DFT results

formula	space group	method	remark	total spin moment [μB per formula unit]
Ge(NH2)2	Cmc21	DFT-r2SCAN	-	0.00
Zn2In2Se5	P3m1	r²SCAN+rVV10	-	0.00
RuWO5	I4mm	DFT-HSE06	another spin order may be lower	1.12
ZnGeAsP	I212121	r²SCAN+rVV10	-	0.00